First-principles data

Calculations on Mg3Y4Ru2 (P2/m) with DFT-PBEsol yield a unit cell volume (9 atoms) of 218.5 Å³ and a volume per atom of 24.27 Å³. Calculations on Rb2NaNiBr6 (R-3m) with r2SCAN+U+rVV10 yield a unit cell volume (hexagonal axes, Z = 3) of 896.4 Å³.